Calculated properties

r²SCAN+rVV10 gives hexagonal Hf5Si3 (10-10)/hexagonal GaN (11-20) a minimum atom–atom distance between film and substrate of 2.09 Å and an interfacial dipole shift of -0.68 eV.

r²SCAN+rVV10 predicts that cubic TaC (100)/cubic CaS (100) has a minimum atom–atom distance between film and substrate of 2.70 Å and an interfacial dipole shift of 0.74 eV.